[r2SCAN] Sr2La4Sn3O2 (space group No. 139): interband ε2 (0.5 eV) = 20, interband ε2 (0.75 eV) = 17, interband ε2 (1 eV) = 12, interband ε2 (1.25 eV) = 13, interband ε2 (1.5 eV) = 11, interband ε2 (2 eV) = 10